[r²SCAN+rVV10] CrTeSe4 in P2/m: μ_0M_s = 0.18 T, spin polarisation P(EF) = 24 %